Computed values

MACE-MPA-0 (machine-learned potential) run on MgAgAl4 (space group No. 12) finished: volume of the unit cell = 209.3 Å³, number of formula units Z = 2